Calculated properties

When KCrSnS4 (space group Pm) (at 300 K) is calculated with DFT (r2SCAN), the cubic forces at classical thermal displacements percent of harmonic is 17, the four phonon percent of heat carrying phonons scattering is 12 and the tunnelling percent of conductivity is 4.
We ran DFT (r2SCAN) on Mg2Al3CrS8 (space group R-3m) (at 300 K) and found that its cubic forces at classical thermal displacements percent of harmonic is 16, its four phonon percent of heat carrying phonons scattering is 4 and its tunnelling percent of conductivity is 3.
We ran DFT (r2SCAN) on Co4N (space group Pm-3m) (at 600 K) and found that its cubic forces at classical thermal displacements percent of harmonic is 27, its four phonon percent of heat carrying phonons scattering is 25 and its tunnelling percent of conductivity is 6.
We ran r2SCAN+U on MoO(PO4) (space group Cc) (at 300 K) and found that its cubic forces at classical thermal displacements percent of harmonic is 13, its four phonon percent of heat carrying phonons scattering is 16 and its tunnelling percent of conductivity is 5.
When Ni3Sn4 (space group C2/m) (at 300 K) is calculated with DFT (r2SCAN), the cubic forces at classical thermal displacements percent of harmonic is 20, the four phonon percent of heat carrying phonons scattering is 6 and the tunnelling percent of conductivity is 4.
When VW3Se8 (space group P-6m2) (at 300 K) is calculated with r2SCAN+rVV10, the cubic forces at classical thermal displacements percent of harmonic is 13, the four phonon percent of heat carrying phonons scattering is 2 and the tunnelling percent of conductivity is 0.00.
We ran DFT (r2SCAN) on CaMg2Se3 (space group Immm) (at 300 K) and found that its cubic forces at classical thermal displacements percent of harmonic is 19, its four phonon percent of heat carrying phonons scattering is 20 and its tunnelling percent of conductivity is 11.
We ran DFT (r2SCAN) on IrSb2 (space group P21/c) (at 600 K) and found that its cubic forces at classical thermal displacements percent of harmonic is 18, its four phonon percent of heat carrying phonons scattering is 6 and its tunnelling percent of conductivity is 1.
When jeppeite (potassium hexatitanate) (space group C2/m) (at 300 K) is calculated with DFT (r2SCAN), the cubic forces at classical thermal displacements percent of harmonic is 14, the four phonon percent of heat carrying phonons scattering is 7 and the tunnelling percent of conductivity is 17.
We ran r2SCAN+rVV10 on Mo2Se3S (space group P3m1) (at 300 K) and found that its cubic forces at classical thermal displacements percent of harmonic is 12, its four phonon percent of heat carrying phonons scattering is 2 and its tunnelling percent of conductivity is 0.00.
When BiGaTe (space group Pm) (at 600 K) is calculated with r2SCAN+rVV10, the cubic forces at classical thermal displacements percent of harmonic is 25, the four phonon percent of heat carrying phonons scattering is 19 and the tunnelling percent of conductivity is 3.
When Cs2CeBr4Cl2 (space group C2/m) (at 300 K) is calculated with r2SCAN+rVV10, the cubic forces at classical thermal displacements percent of harmonic is 25, the four phonon percent of heat carrying phonons scattering is 28 and the tunnelling percent of conductivity is 29.